DFT results

When dicalcium germanide (100) (Pnma) deposited on molybdenum diselenide (0001) (P63/mmc) is calculated with r2SCAN+rVV10 with HSE06 band edges, the valence offset (film less substrate) is 1.24 eV and the conduction offset (film less substrate) is 0.529 eV. We ran r2SCAN+rVV10 with HSE06 band edges on molybdenum disulfide (0001) (P63/mmc) deposited on indium nitride (11-20) (P63mc) and found that its valence offset (film less substrate) is -0.0377 eV and its conduction offset (film less substrate) is 0.724 eV. When P2/c LuTaO4(11-1) on Immm Rb2PtS2(011) is calculated with r2SCAN+rVV10 with HSE06 band edges, the valence offset (film less substrate) is -3.61 eV and the conduction offset (film less substrate) is -0.312 eV. When Fm-3m GeTe(110) on P21/m TiS3(001) is calculated with r2SCAN+rVV10 with HSE06 band edges, the valence offset (film less substrate) is 0.91 eV and the conduction offset (film less substrate) is 0.11 eV. We ran r2SCAN+rVV10 with HSE06 band edges on potassium magnesium hydride (100) (Pm-3m) deposited on gallium arsenide (100) (F-43m), lattice match 2 and found that its valence offset (film less substrate) is -1.27 eV and its conduction offset (film less substrate) is 1.04 eV. We ran r2SCAN+rVV10 with HSE06 band edges on calcium magnesium nitride (0001) (P-3m1) deposited on barium stannate (100) (Pm-3m) and found that its valence offset (film less substrate) is 2.18 eV and its conduction offset (film less substrate) is 2.90 eV. We ran r2SCAN+rVV10 with HSE06 band edges on KLaO2(0001) (R-3m) deposited on tantalum pentoxide (110) (C2/c) and found that its valence offset (film less substrate) is 0.25 eV and its conduction offset (film less substrate) is 0.69 eV. When cuprous chromite (01-12) (R-3m) deposited on potassium magnesium hydride (110) (Pm-3m) is calculated with r2SCAN+rVV10 with HSE06 band edges, the valence offset (film less substrate) is 0.85 eV and the conduction offset (film less substrate) is 0.49 eV. We ran r2SCAN+rVV10 with HSE06 band edges on RbLuS2(10-14) (R-3m) deposited on barium titanate (110) (P4mm), lattice match 3 and found that its valence offset (film less substrate) is 2.34 eV and its conduction offset (film less substrate) is 2.29 eV. We ran r2SCAN+rVV10 with HSE06 band edges on dicalcium silicide (011) (Pnma) deposited on xenon(110) (Fm-3m) and found that its valence offset (film less substrate) is 5.88 eV and its conduction offset (film less substrate) is -0.418 eV. We ran r2SCAN+rVV10 with HSE06 band edges on NbBO4(110) (I41/amd) deposited on lead sesquioxide (10-1) (P21/c) and found that its valence offset (film less substrate) is -1.12 eV and its conduction offset (film less substrate) is 1.19 eV. We ran r2SCAN+rVV10 with HSE06 band edges on copper selenophosphate (110) (Pmn21) deposited on indium antimonide (100) (F-43m) and found that its valence offset (film less substrate) is -0.65 eV and its conduction offset (film less substrate) is 0.34 eV. When RbTbS2(10-14) (R-3m) deposited on CaPdF6(01-12) (R-3) is calculated with r2SCAN+rVV10 with HSE06 band edges (remark: 4f levels left out), the valence offset (film less substrate) is 3.33 eV and the conduction offset (film less substrate) is 2.02 eV. When F-43m CuCl(100) on I-42d ZnSiAs2(100), fit 3 is calculated with r2SCAN+rVV10 with dielectric-dependent hybrid r2SCAN band edges (remark: this method missed its lab check), the valence offset (film less substrate) is -1.03 eV and the conduction offset (film less substrate) is 0.24 eV. We ran r2SCAN+rVV10 with HSE06 band edges on yttrium orthosilicate (11-1) (C2/c) deposited on lithium peroxide (10-10) (P63/mmc) and found that its valence offset (film less substrate) is -0.93 eV and its conduction offset (film less substrate) is 1.26 eV. When Fddd Ag2SO4(111) on P-3m1 AgScSe2(0001) is calculated with r2SCAN+rVV10 with HSE06 band edges, the valence offset (film less substrate) is -1.40 eV and the conduction offset (film less substrate) is 0.412 eV. When bismuth oxyselenide (112) (I4/mmm) deposited on potassium tetrachloropalladate(II) (201) (P4/mmm) is calculated with r2SCAN+rVV10 with HSE06 band edges, the valence offset (film less substrate) is 1.73 eV. When R-3m NaScO2(0001) on I-42d CuGaSe2(101) is calculated with r2SCAN+rVV10 with HSE06 band edges, the valence offset (film less substrate) is 0.563 eV and the conduction offset (film less substrate) is 4.99 eV. We ran r2SCAN+rVV10 with HSE06 band edges on sodium chloride (100) (Fm-3m) deposited on copper indium diselenide (110) (I-42d) and found that its valence offset (film less substrate) is -3.37 eV and its conduction offset (film less substrate) is 2.57 eV. We ran r2SCAN+rVV10 with HSE06 band edges on scandium vanadate (101) (I41/amd) deposited on AlGaAs2(112) (P-4m2) [zincblende (110)] and found that its valence offset (film less substrate) is -3.21 eV and its conduction offset (film less substrate) is -0.819 eV. We ran r2SCAN+rVV10 with HSE06 band edges on tin dioxide (100) (P42/mnm) deposited on gallium arsenide (110) (F-43m) and found that its valence offset (film less substrate) is -3.18 eV and its conduction offset (film less substrate) is -1.64 eV. When BaMg2Bi2(0001) (P-3m1) deposited on molybdenum disulfide (0001) (P63/mmc) is calculated with r2SCAN+rVV10 with HSE06 band edges, the valence offset (film less substrate) is 1.67 eV and the conduction offset (film less substrate) is 0.798 eV. When Ba2ZnSb2(010) (Ibam) deposited on scandium oxide (100) (Ia-3) is calculated with r2SCAN+rVV10 with HSE06 band edges, the valence offset (film less substrate) is 4.15 eV. When P-4m2 InGaAs2(112) [zincblende (110)] on I-42d CuGaTe2(110), fit 2 is calculated with r2SCAN+rVV10 with dielectric-dependent hybrid r2SCAN band edges (remark: not checked against measurements), the valence offset (film less substrate) is -0.27 eV and the conduction offset (film less substrate) is -0.81 eV.